DFT results

NiCoAs (P4/nmm, No. 129); DFT-r2SCAN; reflectivity at 450 nm 50 %; reflectivity at 550 nm 54 %; reflectivity at 633 nm 58 %; reflectivity at 650 nm 58 %
MgGeP (P-3m1, No. 164); DFT-r2SCAN; reflectivity at 450 nm 32 %; reflectivity at 550 nm 29 %; reflectivity at 633 nm 24 %; reflectivity at 650 nm 24 %
Rh2PrSi2 (I4/mmm, No. 139); DFT-r2SCAN; reflectivity at 450 nm 39 %; reflectivity at 550 nm 49 %; reflectivity at 633 nm 53 %; reflectivity at 650 nm 54 %
Sn4Pt3PdCa2 (P-4m2, No. 115); DFT-r2SCAN; reflectivity at 450 nm 48 %; reflectivity at 550 nm 64 %; reflectivity at 633 nm 68 %; reflectivity at 650 nm 68 %